First-principles data

HSE predicts that RbNiSbF6 (P3, #143) has a computed direct band gap of 5.41 eV and a computed E_gap with SO coupling of 5.35 eV.
r2SCAN+rVV10 predicts that TiS3 (Cmcm, #63) has an effective electron mass in the c direction of 0.42 m_0, an effective electron mass in the a direction of 1.6 m_0 and an electron mass parallel to the b-axis of 2.6 m_0.